Computed values

Crystal & Symmetry & Functional & Unit cell volume [Å³] & Number of formula units Z \\
\hline
Be$_{2}$CdZn$_{3}$Te$_{6}$ & P3m1 & DFT-r2SCAN & 331.6 & 1 \\